rock-salt GaAs (Fm-3m); PET-OMat-S (machine-learned potential); volume of the conventional unit cell (Z = 4) 156.4 Å³; volume per atom 19.55 Å³
ZrN (P63/mmc); MACE-MPA-0 (machine-learned potential); cell volume 49.11 Å³; number of formula units Z 2; volume per atom 12.28 Å³
FeCrO3 (R3c); r2SCAN+U; unit cell volume (hexagonal axes) 297.6 Å³; number of atoms in the cell 30
AlP (P42/mnm); TM; unit cell volume 169.4 Å³; number of formula units Z 4